First-principles data

When trigonal RaAs₂O₆ [P3̄1m, No. 162] is calculated with DFT-r2SCAN, the cell volume is 126.4 Å³, the number of atoms in the cell is 9 and the volume per atom is 14.05 Å³.
We ran DFT-r2SCAN on tetragonal Ba₉Ge₄O [I4/m, No. 87] and found that its cell volume (28 atoms) is 1018 Å³.
When hexagonal titanium carbide TiC [P6̄m2, No. 187] is calculated with PET-OMat-S (machine-learned potential), the cell volume (Z = 1) is 21.53 Å³.
We ran r2SCAN+rVV10 on monoclinic Zr₄Ti₂SnTcSe₁₆ [C2/m, No. 12] and found that its cell volume is 1176 Å³ and its number of atoms in the cell is 48.
We ran DFT-HSE06 on Rb6Ag2OS [Fm-3m] and found that its cell volume is 1710 Å³ and its number of formula units Z is 4.
When monoclinic Ni₂TiSiO₆ [C2/c, No. 15] is calculated with r2SCAN+U, the cell volume (Z = 8) is 800.8 Å³ and the volume per atom is 10.01 Å³.
We ran rev-vdW-DF2 on tetragonal Mg₂Zr₂Hg intermetallic [I4/mmm, No. 139] and found that its cell volume is 216.4 Å³ and its number of formula units Z is 2.
We ran DFT-PBEsol on RbLaS2 [R-3m] and found that its cell volume (hexagonal axes, Z = 3) is 356.4 Å³.